Computed values

We ran an independent-particle absorption spectrum (r2SCAN+rVV10, shifted to HSE06's gap) on hexagonal InS (indium monosulfide) (P6₃/mmc) and found that its computed offset of the absorption edge above Eg is 0.08 eV, its birefringence at 589 nm is 0.238 and its refractive index at 589 nm is 2.77.